Calculated properties

1. BaIr2Si2 in I4/mmm: r²SCAN conventional cell volume 205.1 Å³, number of atoms in the cell 10
2. Sc6Sn2C in P-3m1: r²SCAN+rVV10 conventional cell volume (Z = 1) 184.2 Å³
3. Sr5CaAs4P2 in Amm2: HSE conventional cell volume 701.9 Å³, number of atoms in the cell 24, volume per atom 29.25 Å³
4. K2Hg(CN)4 in Fd-3m: B3LYP conventional cell volume 2226 Å³, number of formula units Z 8
5. TiTaO4 in I4_1md, #109: r²SCAN conventional cell volume 271.9 Å³, number of formula units Z 4, volume per atom 11.33 Å³
6. LiBiPb2O6 in R3, #146: MACE-MPA-0 (machine-learned potential) conventional cell volume (hexagonal axes, Z = 3) 433.3 Å³, volume per atom 14.44 Å³
7. CuBiSCl2 in Cmcm: r²SCAN+D3(BJ) conventional cell volume 426.6 Å³, number of atoms in the cell 20
8. PdAu5Sn2 in Pmm2, #25: GGA-PBE conventional cell volume (8 atoms) 152.0 Å³, volume per atom 19.00 Å³
9. BaPdO3 in C2/m, #12: r²SCAN+D3(BJ) conventional cell volume (20 atoms) 294.3 Å³, volume per atom 14.71 Å³
10. ZrTi2Pd3Si3 in P3m1, #156: r²SCAN conventional cell volume 155.9 Å³, number of formula units Z 1
11. Sb4Se3 in R-3m, #166: r²SCAN+rVV10 conventional cell volume (hexagonal axes) 1195 Å³, number of formula units Z 6
12. KTaB2O6 in Pmn2_1, #31: r²SCAN+rVV10 conventional cell volume (Z = 2) 264.0 Å³
13. Rb2TaNbO6 in P4/mmm, #123: MACE-MPA-0 (machine-learned potential) conventional cell volume 136.5 Å³, number of formula units Z 1
14. CsCdBr3 (cesium cadmium tribromide) in P6_3/mmc, #194: PET-OMat-S (machine-learned potential) conventional cell volume (Z = 2) 375.5 Å³
15. NbPt3Se8 in P2/m, #10: PBE+D3(BJ) conventional cell volume (Z = 1) 249.4 Å³
16. Sc2TaIr5B2 in P4/mbm, #127: r²SCAN conventional cell volume 279.6 Å³, number of atoms in the cell 20, volume per atom 13.98 Å³
17. RuAsP in P2/m, #10: r²SCAN+rVV10 conventional cell volume 93.66 Å³, number of formula units Z 2
18. ZrGe2 (zirconium digermanide) in Fddd, #70: PET-OMAD-S (machine-learned potential) conventional cell volume 423.5 Å³, number of formula units Z 8
19. CoPtNi3 in I4mm, #107: GGA-PBEsol conventional cell volume 114.8 Å³, number of atoms in the cell 10
20. MgTiAuAg in F-43m, #216: rVV10 conventional cell volume (16 atoms) 285.2 Å³, volume per atom 17.82 Å³
21. Ca6AlFeO2 in Fm-3m, #225: r²SCAN conventional cell volume 897.1 Å³, number of atoms in the cell 40, volume per atom 22.43 Å³
22. ordered Ta0.5Nb0.5N in P-6, #174: r²SCAN conventional cell volume (12 atoms) 136.7 Å³
23. ZrAlFe3Co in R3m, #160: GGA-PBEsol (remark: not the ground state) conventional cell volume (hexagonal axes) 226.8 Å³, number of formula units Z 3
24. beta-molybdenum(IV) telluride: PBE+D3(BJ) conventional cell volume 288.5 Å³, number of formula units Z 4